## gallium aluminum nitride Ga₃Al₄N₇ [R3m]
r²SCAN results
atomic volume: 10.8 Å3/atom